We ran r2SCAN with HSE06 band edges on a Se-for-Br substitution in K2(OH)Br (P2_1/m) and found that its transition level below conduction band (+3/+2) is 4.72 eV, its transition level above valence band (+2/0) is 1.14 eV, its transition level below conduction band (+2/0) is 4.03 eV, its transition level above valence band (0/-1) is 2.45 eV and its transition level below conduction band (0/-1) is 2.72 eV.
We ran r2SCAN with HSE06 band edges on interstitial B in cristobalite-type BPO4 (I-4) and found that its transition level below conduction band (0/-1) is 2.78 eV, its transition level below conduction band (-1/-2) is 2.47 eV and its transition level below conduction band (-2/-3) is 1.65 eV.
When In on Cd's site in HgCd3Te4 (P-4m2) (site 2f at 0.5 0.5 0.25) is calculated with r2SCAN+rVV10 with HSE06 band edges, the transition level below conduction band (+1/0) is 0.01 eV.
We ran HSE06 on a Hg vacancy defect in MgHg2S3 (Cmc2_1) (remark: further charges may be stable) and found that its transition level below conduction band (+4/+2) is 1.54 eV, its transition level above valence band (+2/-2) is 0.92 eV and its transition level below conduction band (+2/-2) is 0.83 eV.